{"compound": "hexagonal Ta2VN3", "space_group": "P-62m, #189", "method": "PBEsol", "frequency of the lowest Γ-point optical mode (negative values denote imaginary frequencies) [cm^-1]": 192.3, "ab-plane electron-phonon resistivity at 300 K [μΩ-cm]": 19.95, "ρ_c (phonon-limited, 300 K) [μΩ-cm]": 23.27, "conduction-electron mean free path at 300 K [nm]": 14.94}
{"compound": "hexagonal VTaC2", "space_group": "P-6m2, #187", "method": "r²SCAN", "frequency of the lowest Γ-point optical mode (negative values denote imaginary frequencies) [cm^-1]": 252.2}
{"compound": "tetragonal Ga2ScInN4", "space_group": "P4mm, #99", "method": "PBEsol", "frequency of the lowest Γ-point optical mode (negative values denote imaginary frequencies) [cm^-1]": -153.2}
{"compound": "NiO2", "system": "sheet, +3% biaxial strain in its plane", "method": "WC", "frequency of the lowest Γ-point optical mode (negative values denote imaginary frequencies) [cm^-1]": 469.6}